Computed values

formula  symmetry  method  remark  result
Mg2PoTe  I-42d  HSE06+D3  -  total magnetic moment 0.00 μB per formula unit
VTi2TeSe4  P1  r2SCAN+rVV10  -  net magnetic moment per f.u. 0.00 Bohr magnetons
rock salt LaTe  Fm-3m  r²SCAN  -  magnetic moment 0.00 μB per formula unit
Co3RuNb2  P63/mmc  HSE  another spin order may be lower  magnetic moment 5.92 μB/formula unit
V2WS2Se4  P3m1  GGA-PBEsol  other calculations of this phase find no net moment  net magnetic moment per f.u. 1.63 Bohr magnetons
Ir3Ni3Cr2  Fmmm  GGA-PBEsol  another spin order may be lower  magnetic moment 2.63 μB per formula unit
Cu2Y2O5  Pna21  HSE  the magnetic order is undecided  magnetic moment per formula unit 0.00 μB
ScPt8  I4/mmm  r²SCAN  -  magnetic moment per formula unit 0.00 μB